First-principles data

Hf$_2$IrRhMn$_2$Ga$_2$ in P-4m2, no. 115; PBEsol (remark: another spin order may be lower); M$_{tot}$ per f.u. 1.90 μB
Cs$_2$ZnSn$_4$ in P2/c, no. 13; PBE; M$_{tot}$ per f.u. 0.00 μB
Y$_{14}$ScZr in P4/mmm, no. 123; r2SCAN; M$_{tot}$ per f.u. 0.00 μB
K$_2$SnTe$_3$ in Cmce, no. 64; r2SCAN; M$_{tot}$ per f.u. 0.00 μB
Mg$_6$NiO$_8$ in Fm-3m, no. 225; HSE06; M$_{tot}$ per f.u. 0.00 μB
La$_2$UO$_6$ in Immm, no. 71; r2SCAN; M$_{tot}$ per f.u. 0.00 μB
USi$_3$ in Pm-3m, no. 221; MS2; M$_{tot}$ per f.u. 0.00 μB
Cr$_3$Te$_2$Se in P-6m2, no. 187; PBEsol (remark: another spin order may be lower); M$_{tot}$ per f.u. 11.77 μB
Ta$_3$Co$_2$Ga$_6$ in Pmmn, no. 59; PBE; M$_{tot}$ per f.u. 0.00 μB
Sr2CuTeO6 (strontium copper tellurate) in I4/m; PBEsol (remark: other calculations of this phase find no net moment); M$_{tot}$ per f.u. 1.00 μB
BaNiRhGe$_2$ in I-4m2, no. 119; r2SCAN; M$_{tot}$ per f.u. 0.1 μB
Cs$_3$LiVS$_5$ in P-1, no. 2; r2SCAN; M$_{tot}$ per f.u. 0.00 μB